## tetragonal Cd4Zn3Be13Te20 (P-4m2)
r2SCAN+rVV10 results
cell volume: 1018 Å³
number of atoms in the cell: 40

## BaZrS3 (C2/m)
rev-vdW-DF2 results
unit cell volume (20 atoms): 514.1 Å³

## monoclinic Pr3RuSi3 (C2/m)
r2SCAN meta-GGA results
unit cell volume (28 atoms): 640.4 Å³

## TaNbTiVO8 (Cm)
SevenNet-l3i5 (machine-learned potential) results
unit cell volume (24 atoms): 325.1 Å³

## monoclinic BaFeP2O7 (P2_1/c)
r2SCAN+U results
unit-cell volume (44 atoms): 605.4 Å³
volume per atom: 13.76 Å³

## monoclinic TiPt2NiSi4 (Pm)
DFT (PBEsol) results
cell volume (Z = 1): 115.7 Å³
volume per atom: 14.46 Å³

## cubic NiCu7 (Fm-3m)
r2SCAN meta-GGA results
unit cell volume (32 atoms): 361.0 Å³

## Y2Rh5Sb3 (Cmc21)
r2SCAN meta-GGA results
unit-cell volume: 766.0 Å³
number of atoms in the cell: 40